Calculated properties

At the r2SCAN level, the AlNi<sub>6</sub>Ge (112) surface in P4/mmm shows a surface energy σ of 1.95 J/m^2.
According to r2SCAN+rVV10, SnCdGeSb<sub>2</sub> in Imma has a K<sub>0</sub> of 47 GPa.
According to r2SCAN + SOC, Ni<sub>5</sub>Ca in P6/mmm has an anisotropy constant K of 1.08 MJ/m³, a MAE of 0.11 meV per magnetic atom, an anisotropy field B<sub>a</sub> of 7.4 T, a dimensionless magnetic hardness (κ) of 3.17, a BH_max limit of 27 kJ/m³ and a spin-only magnetisation of 0.37 T.
At the r2SCAN, from the optical spectrum level, NdPd2Sn2 in P4/nmm shows a Drude plasma frequency of 5.07 eV.
According to HSE06, interstitial P in MgSiP2 in Pna21 (remark: further charges may be stable) has a transition level (3+/+) above E<sub>v</sub> of 0.42 eV, a transition level (3+/+) below E<sub>c</sub> of 2.12 eV, a donor level (+/0) above E<sub>v</sub> of 1.07 eV, a donor ionization energy (+/0) of 1.48 eV, an acceptor ionization energy (0/-) of 1.15 eV and an acceptor level (0/-) below E<sub>c</sub> of 1.39 eV.
At the r2SCAN level, a (011) slab of lead selenate (PbSeO<sub>4</sub>) in P2<sub>1</sub>/c shows a surface energy σ of 0.27 J/m^2.
According to r2SCAN+rVV10, the RhTe<sub>2</sub>/BiOCl monolayer contact has a work of separation without relaxation of 0.231 J/m^2, an equilibrium interlayer distance d<sub>eq</sub> of 3.346 Å, a contact work function of 5.174 eV and a change in E<sub>vac</sub> after adding the 2D layer of -0.076 eV.
At the GAM level, Nb<sub>2</sub>ZrCN<sub>2</sub> in I4/mmm shows an E<sub>form</sub> of -0.36 eV/atom.
According to CHGNet 0.3.0 (machine-learned potential), D022 Mn<sub>3</sub>Ge (remark: not the ground state) has a lowest optical phonon frequency at Γ (imaginary shown as negative) of 71.67 1/cm.
At the HSE06 level, hole carriers in beta-germanium diselenide in P2<sub>1</sub>/c shows a S at carrier concentration 1e+18 cm⁻³ and T = 600 K of 657 μV K⁻¹, a S at carrier concentration 1e+19 cm⁻³ and T = 600 K of 459 μV K⁻¹, a S at carrier concentration 1e+20 cm⁻³ and T = 600 K of 262 μV K⁻¹ and a S at carrier concentration 1e+21 cm⁻³ and T = 600 K of 79 μV K⁻¹.
According to r2SCAN, Zn<sub>3</sub>RaFr<sub>2</sub>F<sub>12</sub> in R-3m has an electron occupation of the 3d subshell per zinc atom of 9.7, an occupied Zn 3d band centre relative to E<sub>F</sub> of -4.35 eV, an electron occupation of the 2p subshell per fluorine atom of 5.7 and an occupied F 2p band centre relative to E<sub>F</sub> of -2.14 eV.
At the r2SCAN+rVV10 with HSE06 band edges level, tetragonal CuBSe<sub>2</sub>(101) on β-In<sub>2</sub>S<sub>3</sub>(001) shows a VBM of CuBSe<sub>2</sub> relative to In<sub>2</sub>S<sub>3</sub> of 1.80 eV and a CBM of CuBSe<sub>2</sub> relative to In<sub>2</sub>S<sub>3</sub> of 2.22 eV.
According to r2SCAN, Fe<sub>2</sub>NpGe<sub>2</sub> in C2/m has an unsigned on-site spin magnetic moment (Np, w/ SOC) of 3.55 μ_B and an unsigned on-site spin magnetic moment (Fe, w/ SOC) of 2.68 μ_B.
According to r2SCAN, CsSb<sub>2</sub>F<sub>7</sub> in C2/c has an elastic shear modulus of 9.6 GPa, an E of 24.5 GPa, a Poisson's ratio ν of 0.27, a density ρ of 4.62 g/cc, a bulk modulus −V(∂P/∂V) of 17.0 GPa and a universal anisotropy index A^U of 0.38.
At the r2SCAN level, In<sub>3</sub>Pt<sub>2</sub>ScY<sub>2</sub> in Amm2 shows an elastic modulus c<sub>11</sub> of 116 GPa, an elastic modulus c<sub>12</sub> of 73.6 GPa, an elastic modulus c<sub>13</sub> of 63.9 GPa, an elastic modulus c<sub>22</sub> of 141 GPa, an elastic modulus c<sub>23</sub> of 72.4 GPa and an elastic modulus c<sub>33</sub> of 158 GPa.
According to r2SCAN, In<sub>2</sub>KCsCl<sub>6</sub> in R3 has a mean high-frequency relative permittivity of 3.292 and a directionally averaged long-wavelength refractive index of 1.815.
According to r2SCAN+rVV10, PbH<sub>3</sub>SBr<sub>3</sub> in Cm has a hole DOS mass m<sub>dh</sub> of 1.4 m_e, a N<sub>V</sub> (300 K) of 4.3e+19 cm^-3 and a ΔE(VB1–VB2) of 0.26 eV.
At the r2SCAN + SOC level, holes in K2AgBi in Cmcm (remark: The undoped crystal's own electrons and holes change the coefficient by 10 μV/K or more up to 10¹⁸ per cm³ at 900 K, and the second set's often at heavier doping and lower temperature too. Those values hang on the gap, and on giving electrons and holes the same relaxation time. r2SCAN usually makes a gap too narrow. HSE06 gives these bands a gap of 1.12 eV) shows a maximum S²σ/τ at 300 K of 19 ×10¹⁰ W/(m K² s), a maximum S²σ/τ at 600 K of 32 ×10¹⁰ W/(m K² s) and a maximum S²σ/τ at 900 K of 40 ×10¹⁰ W/(m K² s).
At the r2SCAN+rVV10 level, amorphous SbTe (atomic ratio Sb:Te = 41:59) (remark: a learned potential made the glass) shows an ion-clamped dielectric constant of 19.8 and a zero-frequency dielectric constant of 49.2.
According to PBE0, a pair made of aluminum replacing zirconium and silicon replacing hafnium (AlZr–SiHf) in HZO (HfZrO<sub>4</sub>) in Pc (ordered alloy) has an acceptor ionization energy (0/-) of 1.50 eV.
At the r2SCAN+rVV10 level, Mg<sub>4</sub>TeSe<sub>3</sub> in R3m shows a density ρ of 3.46 g/cc, a formation energy with respect to competing phases of 35 meV atom⁻¹ and a cohesive energy E<sub>c</sub> of 3.55 eV/atom.
At the r2SCAN+U level, Co<sub>2</sub>MgF<sub>6</sub> in R3 shows a K<sub>0</sub> of 70 GPa.
At the r2SCAN + SOC level, hole carriers in MgCu<sub>2</sub>SiSe<sub>4</sub> in I-42m shows a maximum S²σ/τ at 300 K of 15 ×10¹⁰ W/(m K² s), a maximum S²σ/τ at 600 K of 48 ×10¹⁰ W/(m K² s) and a maximum S²σ/τ at 900 K of 72 ×10¹⁰ W/(m K² s).
At the r2SCAN+rVV10 level, a (110) slab of fersmite (calcium metaniobate) shows a surface energy σ of 1.20 J/m^2.